Task: estimate the DFT-r2SCAN result for lutetium niobate in C2/m (evaluated at temperature T = 300 K).
Answer: volumetric specific heat at constant volume 2.17 MJ/(m³ K) and 3rd-order/2nd-order force ratio in percent for thermal displacements with classical statistics 14

Task: estimate the DFT-r2SCAN result for buetschliite (K₂CaC₂O₆) (evaluated at temperature T = 300 K).
Answer: volumetric specific heat at constant volume 2.06 MJ/(m³ K)

Task: estimate the DFT-r2SCAN result for ZnMg₈N₆ in P6₃/mcm (evaluated at temperature T = 300 K).
Answer: volumetric specific heat at constant volume 2.52 MJ/(m³ K) and 3rd-order/2nd-order force ratio in percent for thermal displacements with classical statistics 16